Simulation summary

cubic F3Mg3N [Pm-3m] by DFT (LDA) -> calculated band gap 3.85 eV
AgNbS2 [R-3m] by r2SCAN+rVV10 -> calculated band gap 0.00 eV
triclinic Cl2OSi [P-1] by r2SCAN+D4 -> calculated band gap 6.31 eV
orthorhombic N4O3S4 [Fmm2] by r2SCAN+D4 -> calculated band gap 1.19 eV